[GGA-PBEsol] monoclinic Ni₄AuSn (No. 12): density of states N(E) averaged over approximately EF ± 0.4 eV = 1.197 states/eV per atom
[r²SCAN] tetragonal K₂BeGeTe₄ (No. 82), +1% biaxial strain in the (001) plane: lowest q = 0 optical phonon frequency ν_opt (minus sign if imaginary) = 36.01 cm^-1, average ε∞ = 6.788, long-wavelength refractive index n∞ averaged over polarisation directions = 2.605
[derived from diffusion Monte Carlo on cohesion (with LDA's fixed nodes) and from the RPA on formation and cohesion (on r2SCAN's orbitals)] cubic LiSr₄B₃N₆ (No. 229): cohesive energy missed by the RPA = 0.19 eV per atom
[r2SCAN+U] Na4CrO4 (P-1): average QTAIM atomic volume of Na = 8.9 Å³, average QTAIM atomic volume of Cr = 8.7 Å³, average QTAIM atomic volume of O = 19.2 Å³
[r2SCAN+rVV10 with HSE06 band edges] MgZnSe2 (R3m), Zn on Se's site, site 3a at 0 0 0.13: spectral width of the emission at T = 300 K (e⁻ capture, initial q = +2) = 0.49 eV
[r²SCAN] cubic ordered Cd₀.₂₅Zn₀.₇₅S (No. 215): electric field gradient (EFG) Vzz at cadmium nuclei = 0.00 ×10²¹ V/m², electric field gradient (EFG) Vzz at zinc nuclei = -1.59 ×10²¹ V/m², EFG asymmetry (Zn) = 0.00, absolute value of eQV_zz/h at the zinc nucleus = 4.70 MHz, Zn NQR frequency ν_NQR (highest line) = 1.41 MHz, electric field gradient (EFG) Vzz at sulfur nuclei = -1.75 ×10²¹ V/m²
[r2SCAN+rVV10 shifted to the HSE06 gap] rhombohedral NbSeS (No. 160): theoretical absorption onset relative to the band gap = 0.09 eV, E_onset (direct absorption, α = 10/μm) = 0.73 eV, coefficient of direct absorption for 589 nm light = 12 per μm, η_max of an ideal 0.5 μm thick solar cell (direct transitions only) = 18.8 %
[r2SCAN with HSE06 band edges] W3Al on amorphous SiO2 (remark: a learned potential made the glass; doubtful): Schottky barrier height for holes = 4.984 eV
[r²SCAN] tetragonal ordered Sr₀.₅Ca₀.₅ZnF₄ (No. 82) (remark: signs depend on the cell's orientation): clamped-ion electro-optic coefficient r63 = 0.00 pm/V, clamped-ion electro-optic coefficient r41 = 0.00 pm/V, clamped-ion electro-optic coefficient r51 = 0.02 pm/V, clamped-ion electro-optic coefficient r13 = 0.02 pm/V
[r²SCAN] rock-salt BaS (No. 225): crystallographic density Dx = 4.24 g/cm^3, decomposition energy ΔEd (compound minus competing phases) = -330 meV/atom, cohesive energy = 4.92 eV per atom [measured: density = 4.25 g/cm³ (given as specific gravity), cohesive energy = 217.6 kcal/mol]
[HSE] monoclinic Zn(C₂NF₃)₂(AsF₆)₂ (No. 14): theoretical VBM–CBM gap = 8.2 eV
[r²SCAN] orthorhombic RhPd₃Pt₄ (No. 71): DOS at the Fermi level (SOC included) = 1.16 per eV per atom
[r²SCAN] monoclinic CaAlH₅ (No. 14): average phonon frequency of the Ca atoms = 173 cm^-1, average phonon frequency of the Al atoms = 302 cm^-1, average phonon frequency of the H atoms = 1056 cm^-1
[r2SCAN+rVV10] trigonal K₂NaRhCl₆ (No. 164): formation energy = -1.7 eV per atom
[r²SCAN] wolframite-type FeMoO₄ (001), 7.3 Å film: surface formation energy = 1.0 J m-2
[r2SCAN+rVV10] orthorhombic C₂H₃N₅O₂ (No. 19): average QTAIM atomic volume of C = 7.9 Å³, average QTAIM atomic volume of H = 3.5 Å³, average QTAIM atomic volume of O = 15.2 Å³, average QTAIM atomic volume of N = 10.8 Å³